Computed values

Crystal & Symmetry & Functional & Result \\
\hline
hexagonal KBe₄SbO₇ & #186 & r2SCAN meta-GGA & nearest-neighbour bond length d(Be–O) 1.65 angstrom; nearest-neighbour bond length d(Sb–O) 1.99 angstrom; nearest-neighbour bond length d(K–O) 2.74 angstrom \\
Ba3Ag & Cmcm & r2SCAN meta-GGA & nearest-neighbour bond length d(Ba–Ag) 3.42 angstrom \\
monoclinic K₈O₃I₂ & #12 & r2SCAN+rVV10 & nearest-neighbour bond length d(K–O) 2.55 angstrom; nearest-neighbour bond length d(K–I) 3.46 angstrom \\
tetragonal FeRu₄Ga₃ & #123 & r2SCAN meta-GGA & nearest-neighbour bond length d(Fe–Ru) 2.57 angstrom; nearest-neighbour bond length d(Ru–Ga) 2.58 angstrom \\
triclinic C₁₄H₁₀S₅ & #2 & r2SCAN+rVV10 & nearest-neighbour bond length d(C–H) 1.08 angstrom; NN C–C separation 1.35 angstrom; nearest-neighbour bond length d(C–S) 1.72 angstrom \\
orthorhombic CsCu₂H₃ & #63 & r2SCAN meta-GGA & nearest-neighbour bond length d(Cu–H) 1.67 angstrom; nearest-neighbour bond length d(Cs–H) 3.31 angstrom \\
triclinic AgRu₂(P₂O₇)₂ & #2 & r2SCAN meta-GGA & nearest-neighbour bond length d(P–O) 1.50 angstrom; nearest-neighbour bond length d(Ru–O) 1.96 angstrom; nearest-neighbour bond length d(Ag–O) 2.29 angstrom \\
YRh2GeSi & P4/nmm & r2SCAN meta-GGA & nearest-neighbour bond length d(Rh–Si) 2.33 angstrom; nearest-neighbour bond length d(Rh–Ge) 2.47 angstrom; nearest-neighbour bond length d(Y–Rh) 3.12 angstrom \\
Al2(PO4)(OH)3 & C2/m & r2SCAN meta-GGA & nearest-neighbour bond length d(H–O) 0.97 angstrom; nearest-neighbour bond length d(P–O) 1.52 angstrom; nearest-neighbour bond length d(Al–O) 1.76 angstrom \\
monoclinic NaGeAs₃ & #11 & r2SCAN+rVV10 & NN As–As separation 2.44 angstrom; nearest-neighbour bond length d(Ge–As) 2.50 angstrom; nearest-neighbour bond length d(Na–As) 2.94 angstrom \\
tetragonal CaPt₃Ga₄ & #123 & r2SCAN meta-GGA & nearest-neighbour bond length d(Pt–Ga) 2.52 angstrom; nearest-neighbour bond length d(Ca–Pt) 3.24 angstrom \\
tetragonal KNa₂Mg₂H₇ & #139 & r2SCAN+rVV10 & nearest-neighbour bond length d(Mg–H) 1.94 angstrom; nearest-neighbour bond length d(Na–H) 2.21 angstrom; nearest-neighbour bond length d(K–H) 2.74 angstrom \\